{"formula": "anticotunnite dimagnesium silicide", "xc": "r²SCAN", "D_calc [g/cm^3]": 2.17, "energy above the convex hull of competing phases [meV atom⁻¹]": 89, "E_coh [eV/atom]": 2.81, "density of states at the Fermi level [per eV per atom]": 0.12, "experiment": "Mg2Si (Fm-3m): density 1.99 g/cm³ (300 K)"}
{"formula": "orthorhombic NiBeP", "sg": "#62", "xc": "r²SCAN", "D_calc [g/cm^3]": 4.80, "energy above the convex hull of competing phases [meV atom⁻¹]": 86, "E_coh [eV/atom]": 4.31, "density of states at the Fermi level [per eV per atom]": 0.41}
{"formula": "CaPb3Cl4F4", "sg": "P4mm", "xc": "r²SCAN", "D_calc [g/cm^3]": 6.20, "energy above the convex hull of competing phases [meV atom⁻¹]": 30, "E_coh [eV/atom]": 4.00}
{"formula": "LiWIr2", "sg": "Fm-3m", "xc": "r²SCAN", "D_calc [g/cm^3]": 17.13, "E_coh [eV/atom]": 6.16, "density of states at the Fermi level [per eV per atom]": 0.69}
{"formula": "ZrCuSi", "sg": "Pnma", "xc": "r²SCAN", "D_calc [g/cm^3]": 6.56, "energy above the convex hull of competing phases [meV atom⁻¹]": -33, "E_coh [eV/atom]": 5.46, "density of states at the Fermi level [per eV per atom]": 0.39}
{"formula": "Nd2ZrC2Se", "sg": "P63/mmc", "xc": "r²SCAN", "D_calc [g/cm^3]": 7.00, "energy above the convex hull of competing phases [meV atom⁻¹]": 200, "density of states at the Fermi level [per eV per atom]": 0.17}
{"formula": "orthorhombic BaZnCl4", "sg": "#60", "xc": "r²SCAN+rVV10", "D_calc [g/cm^3]": 3.42, "energy above the convex hull of competing phases [meV atom⁻¹]": -2, "E_coh [eV/atom]": 3.76}
{"formula": "tetragonal MgAu2SnSe4", "sg": "#82", "xc": "r²SCAN+rVV10", "D_calc [g/cm^3]": 6.66, "E_coh [eV/atom]": 3.36, "density of states at the Fermi level [per eV per atom]": 0.005}
{"formula": "orthorhombic NaNiFeF7", "sg": "#74", "xc": "r²SCAN+U", "D_calc [g/cm^3]": 3.27, "energy above the convex hull of competing phases [meV atom⁻¹]": 57, "density of states at the Fermi level [per eV per atom]": 0.21}
{"formula": "monoclinic RbIrF8", "sg": "#5", "xc": "r²SCAN", "D_calc [g/cm^3]": 4.55, "energy above the convex hull of competing phases [meV atom⁻¹]": 17, "E_coh [eV/atom]": 3.22}
{"formula": "monoclinic Co3BO6", "sg": "#4", "case": "spin-unpolarized", "xc": "r²SCAN+U", "D_calc [g/cm^3]": 5.76}
{"formula": "Be2ZrN2", "sg": "P63/mmc", "xc": "r²SCAN+rVV10", "D_calc [g/cm^3]": 5.32, "E_coh [eV/atom]": 5.98}
{"formula": "orthorhombic Cs2ZnTi2O6", "sg": "#20", "xc": "r²SCAN", "D_calc [g/cm^3]": 4.24, "energy above the convex hull of competing phases [meV atom⁻¹]": 15, "E_coh [eV/atom]": 5.31}
{"formula": "cubic CuAl7As8", "sg": "#216", "xc": "r²SCAN", "D_calc [g/cm^3]": 3.92, "energy above the convex hull of competing phases [meV atom⁻¹]": 80, "E_coh [eV/atom]": 3.72, "density of states at the Fermi level [per eV per atom]": 0.34}
{"formula": "C14 ScRu2", "xc": "r²SCAN", "D_calc [g/cm^3]": 8.48, "energy above the convex hull of competing phases [meV atom⁻¹]": -32, "E_coh [eV/atom]": 5.94, "density of states at the Fermi level [per eV per atom]": 1.01}
{"formula": "alpha-NaMnO2", "sg": "C2/m", "xc": "r²SCAN+U", "D_calc [g/cm^3]": 4.23, "energy above the convex hull of competing phases [meV atom⁻¹]": -70, "experiment": "NaMnO2 (β, Pmmn): density 4.2 g/cm³"}